DFT results

Formula  Space group  Theory  Result
BiAuBa  I4₁md  r2SCAN+rVV10  absolute value of the nuclear quadrupole coupling constant of bismuth 589 MHz; highest Bi NQR frequency 97.9 MHz
VMg₂Ac₃O₉  P-3m1  r2SCAN  absolute value of the nuclear quadrupole coupling constant of vanadium 0.632 MHz; highest V NQR frequency 0.135 MHz